{"formula": "Rh3Ge2", "sg": "P-3m1", "xc": "PET-MAD-S 1.6 (machine-learned potential)", "energy of formation [eV per atom]": -0.49}
{"formula": "Pd2Pt7", "sg": "P-31m", "xc": "r2SCAN", "net moment [μB per atom]": 0.15}
{"formula": "triclinic Mn2WO7", "sg": "P-1", "xc": "r2SCAN+U+rVV10", "energy of formation [eV per atom]": -1.94}
{"formula": "orthorhombic ordered In0.6Al0.4P0.8Sb0.2", "sg": "Imm2", "xc": "PET-OMAD-S (machine-learned potential)", "elastic Debye temperature [K]": 298.7}